We ran r²SCAN+rVV10 on cubic magnesium oxide (100) on cubic cobalt(II) oxide (100) and found that its ideal work of separation is 2.48 J m⁻², its d_min (film–substrate) is 2.07 Å and its interfacial dipole shift is -0.85 eV.

When free holes in Ca2ZrSnO6 (R3) is calculated with HSE06+SOC (remark: The holes are so heavy that they may hop rather than move in bands, which the calculation assumes), the Seebeck coefficient at 300 K and a carrier concentration of 1e+18 cm⁻³ is 815 μV/K, the Seebeck coefficient at 300 K and a carrier concentration of 1e+19 cm⁻³ is 616 μV/K, the Seebeck coefficient at 300 K and a carrier concentration of 1e+20 cm⁻³ is 418 μV/K and the Seebeck coefficient at 300 K and a carrier concentration of 1e+21 cm⁻³ is 223 μV/K.

We ran r²SCAN+SOC on BiGa2AlSe6 (C2/c) and found that its valence-band spin splitting Δ_v is 0.00 meV, its coefficient α of the SOC-induced valence-band spin splitting is 0.00 eV Å, its conduction-band spin splitting is 0.00 meV and its coefficient α of the linear-in-k spin splitting in the conduction band is 0.00 eV Å.

When Ag2ZrS3 (C2/m) is calculated with r²SCAN shifted to the HSE06 gap, the calculated E_onset − E_g is 0.17 eV, the direct optical absorption onset E_onset at 10 μm⁻¹ is 2.77 eV, the direct absorption coefficient at 589 nm is 3.7 per μm and the photovoltaic efficiency limit of a 0.5 μm film from direct optical transitions is 24.4 %.

We ran vdW-DF2 on CsMnBr3 (cesium manganese bromide) (P63/mmc) and found that its spin magnetic moment μ_S on the manganese atom is 4.40 Bohr magnetons. In the lab, it shows an ordered moment of 3.5 μB (CsNiCl3 type, for Mn, 4.5 K).

We ran DFT (LDA) on GaBAsSb (Pmm2) and found that its lowest zone-center optical phonon frequency (negative if imaginary) is 73.25 cm^-1.

We ran r²SCAN+U+rVV10 on KNiScCl6 (P312) and found that its Ni NQCC (absolute value) is 0.373 MHz, its Ni NQR frequency ν_NQR (highest line) is 0.186 MHz, its electric field gradient V_zz at Sc is 0.35 ×10²¹ V/m², its (V_xx − V_yy)/V_zz at the Sc site is 0.00, its Sc NQCC (absolute value) is 1.87 MHz and its Sc NQR frequency ν_NQR (highest line) is 0.400 MHz.

We ran DFT-r2SCAN on MgNiRh2B (P4/mmm) and found that its bulk resistivity times mean free path along the axis where the product is largest is 17.8 ×10⁻¹⁶ Ω m² and its degree of spin polarization of the current is -32 %.

When BiMnSe2I (C2/m) is calculated with r²SCAN+rVV10, the energy above the hull (EAH) is 4 meV atom⁻¹, the cohesive energy E_c is 3.24 eV/atom, the density is 6.66 g cm⁻³ and the E_form (SOC) is -0.611 eV/atom.

We ran r²SCAN with HSE06 band edges on a vacancy on the oxygen sublattice in inverse spinel magnesium gallate (Imma) (site multiplicity 8, Wyckoff letter i, coordinates 0.24, 0.25, 0.0) (remark: further charges may be stable) and found that its unpaired electron count at charge +2 is 0.00, its unpaired electron count at charge +1 is 1 and its unpaired electron count at charge 0 is 0.00.

We ran DFT-r2SCAN on spinel Y2ZnS4 and found that its magnetization M is 0.00 Bohr magnetons per atom.

When Nb4GaS8 (F-43m) (at 8 GPa) is calculated with LAK, the DOS near E_F (about ±0.4 eV) is 0.456 states/eV per atom.

When Cs3AlH6 (Fm-3m) is calculated with DFT-r2SCAN, the r²SCAN energy gap without spin-orbit interaction is 2.90 eV.

When Zr2N2O (I4/mmm) is calculated with DFT-PBEsol (remark: doubtful: it relaxed to a cell whose proportions differ from the given one's by over 8%), the average volume per atom is 17.5 A^3/atom.

When NbRhSn (F-43m) (at 300 K) is calculated with DFT-r2SCAN, the phonon frequency below which 50% of the heat is carried for a grain size of 100 nm is 96 cm^-1 and the phonon frequency below which 90% of the heat is carried for a grain size of 100 nm is 180 cm^-1.

We ran r²SCAN with HSE06 band edges on chlorine replacing oxygen in KPO3 (potassium metaphosphate) (P21/c) (4e position (0.27, 0.55, 0.03), grown under conditions most conducive to this defect) and found that its formation energy at the VBM for charge state +1 is -2.04 eV, its formation energy at the VBM for charge state 0 is 2.09 eV and its formation energy at the VBM for charge state -1 is 5.86 eV.

When RuP (ruthenium monophosphide) (Cmcm) is calculated with DFT-r2SCAN, the average volume per atom is 15.1 A^3/atom.

When TiCo3 (R-3m) is calculated with DFT-r2SCAN, the average net Bader charge per Ti atom is 1.38 e and the average net Bader charge per Co atom is -0.46 e.

We ran DFT-HSE06 on Gd2V2O7 (Fd-3m) and found that its largest sphere-integrated Gd moment magnitude is 6.83 Bohr magnetons and its largest sphere-integrated V moment magnitude is 0.84 Bohr magnetons.

When SrTeS3 (Pna21) is calculated with DFT-HSE06, the high-frequency dielectric constant is 6.17, the RI is 2.48, the n_max − n_min is 0.031, the below-bandgap Fresnel reflectance is 0.181 and the electronic polarizability volume is 20.2 Å³ per formula unit.

We ran r²SCAN with HSE06 band edges on calcium on the gallium site in Ca5Ga6O14 (Cmc21) (8b lattice site, (x, y, z) = (0.24, 0.1, 0.27), growth limit where this defect forms most easily) (remark: further charges may be stable) and found that its formation energy ΔE_f with the Fermi level at the center of the bandgap is 1.67 eV.

We ran DFT-r2SCAN on Ta2V3W (R-3m) and found that its bulk modulus B_0 is 231 GPa.

When K3RbMg4Bi4 (I4mm) is calculated with DFT-HSE06, the calculated bandgap energy is 0.93 eV.

When Ag2AuPSe4 (Pmn21) is calculated with DFT-r2SCAN, the average volume per atom is 24.2 A^3/atom.

When V5S8 (pentavanadium octasulfide) (C2/m) is calculated with r²SCAN shifted to the HSE06 gap, the calculated E_onset − E_g is 0.07 eV, the direct optical absorption onset E_onset at 10 μm⁻¹ is 1.23 eV, the direct absorption coefficient at 589 nm is 42 per μm and the photovoltaic efficiency limit of a 0.5 μm film from direct optical transitions is 30.5 %.

When ordered Na0.5Li1.5BeS2 (Cm) is calculated with DFT-r2SCAN, the lowest zone-center optical phonon frequency (negative if imaginary) is 67.43 cm^-1.

We ran DFT-r2SCAN on Ir4PdGa5 (P4/mmm) and found that its elastic constant C11 is 378 GPa, its elastic constant C12 is 108 GPa, its elastic constant C13 is 190 GPa, its elastic constant C33 is 252 GPa, its elastic constant C44 is 62.3 GPa and its elastic constant C66 is 66.1 GPa.

When lithium replacing strontium in Sr2TbAlSe5 (Cmc21) (Wyck. 4a, frac. coords. 0 0.12 0) is calculated with r²SCAN+rVV10 with HSE06 band edges, the unpaired electron count at charge +1 is 0.00, the unpaired electron count at charge 0 is 1 and the unpaired electron count at charge -1 is 0.00.

We ran r²SCAN+SOC on RbGaPH (P3m1) and found that its valence-band split-off energy is 0.072 eV, its valence-band spin splitting Δ_v is 7 meV, its coefficient α of the SOC-induced valence-band spin splitting is 0.24 eV Å and its conduction-band spin splitting is 0.00 meV.

We ran DFT-HSE06 on Rb3BAs2 (C2/c) and found that its calculated E_g^dir is 2.36 eV, its density is 3.27 g cm⁻³ and its E_hull (compound itself excluded from the hull) is -29 meV atom⁻¹. Experimentally, it has a density of 3.334 g/cm³ (monoclinic, single crystal, X-ray density).

We ran r²SCAN+rVV10 on cubic boron phosphide (111)B on hexagonal molybdenum diselenide (0001) and found that its ideal work of separation is 0.451 J m⁻², its d_min (film–substrate) is 3.39 Å and its interfacial dipole shift is 0.502 eV.

We ran r²SCAN+SOC on VMnNi14 (P4/mmm) and found that its net spin magnetization is 0.73 T.